DFT results

At the DFT (r2SCAN) level, the La-Pt-Ni-Pd compound La2Pt8NiPd in P-6m2 shows a unit cell volume (Z = 1) of 218.3 Å³.
According to DFT (r2SCAN), TiVSi2 in Pmn21 has a cell volume (Z = 2) of 110.6 Å³.
According to BEEF-vdW, NbPtS2Se2 in P-3m1 (remark: doubtful: it relaxed to a cell whose proportions differ from the given one's by over 8%) has a unit cell volume of 139.4 Å³ and a number of atoms in the cell of 6.
According to OFR2, Pb2MgS2Se in P-3m1 has a unit cell volume (Z = 1) of 142.5 Å³ and a volume per atom of 23.75 Å³.
At the DFT (LDA) level, the Rb-Cs-Bi compound RbCs2Bi in Fm-3m shows a volume of the unit cell (Z = 4) of 712.8 Å³ and a volume per atom of 44.55 Å³.
At the GFN1-xTB (tight binding) level, wurtzite InN shows a conventional cell volume of 69.66 Å³, a number of atoms in the cell of 4 and a volume per atom of 17.42 Å³.
At the DFT (LDA) level, the Ni-Cu-Sn compound Ni2CuSn in P4/mmm shows a volume of the conventional unit cell (Z = 1) of 49.46 Å³.
According to DFT (r2SCAN), Ga7PAs2Sb4 in R3m has a unit cell volume (hexagonal axes) of 1087 Å³ and a number of atoms in the cell of 42.